Calculated properties

Crystal	Symmetry	Method	Remark	Result
Co2 F9 K1 Sn1	C2/c, no. 15	PBE+U	-	cell volume 744.6 Å³; number of formula units Z 4
VO(PO$_4$) (vanadyl phosphate)	P4/n, no. 85	r2SCAN+rVV10	-	cell volume V (14 atoms) 153.0 Å³
NbO$_2$ (niobium dioxide)	P2$_1$/c, no. 14	PBE	-	volume of the unit cell 131.3 Å³; number of formula units Z 4; volume per atom 10.94 Å³
In3PAs2	P4/mmm	MACE-MPA-0 (machine-learned potential)	-	unit cell volume (Z = 1) 138.6 Å³
corundum-type rhodium(III) oxide	-	HSE06+D3	-	unit-cell volume (hexagonal axes) 306.6 Å³; number of atoms in the cell 30
Sr2AgBi	Fm-3m	PET-OMat-S (machine-learned potential)	-	unit cell volume 531.5 Å³; number of atoms in the cell 16; volume per atom 33.22 Å³
RhIrZnIn	F-43m	r²SCAN	-	volume of the conventional unit cell 240.8 Å³; number of formula units Z 4
Ba2 F6 Pb1	Immm, no. 71	r2SCAN+rVV10	-	unit cell volume 335.7 Å³; number of atoms in the cell 18; volume per atom 18.65 Å³
Ge1 Mg4 O8 Si1	P3m1, no. 156	PBEsol	-	volume of the conventional unit cell 150.3 Å³; number of formula units Z 1; volume per atom 10.73 Å³
PdPtB	Cm	PET-MAD-S 1.6 (machine-learned potential)	-	cell volume V (24 atoms) 311.4 Å³
Co3 Mn1 Ni3 Pt3 W2	P-1, no. 2	PBEsol	doubtful: it relaxed to a cell whose proportions differ from the given one's by over 8%	unit cell volume 149.8 Å³; number of formula units Z 1
N2 Ti1 Y1	P3, no. 143	r²SCAN	-	volume of the unit cell (Z = 20) 1004 Å³
Mn1 Rh1 Sb6	C2/m, no. 12	r2SCAN+rVV10	-	volume of the conventional unit cell (32 atoms) 820.2 Å³; volume per atom 25.63 Å³
Ba1 Bi2 O6	P-31m, no. 162	r²SCAN	-	conventional cell volume (9 atoms) 157.3 Å³
Bi1 Cu1 O1 Te1	P4/nmm, no. 129	r²SCAN	-	cell volume V 156.3 Å³; number of atoms in the cell 8
Ga2 Ge1 Mg1 O6	C2/c, no. 15	r²SCAN	-	unit-cell volume 470.8 Å³; number of formula units Z 4; volume per atom 11.77 Å³